Calculated properties

We ran r2SCAN+U on CrTiTaO6 (Pc) and found that its V/N is 10.6 Å^3/atom.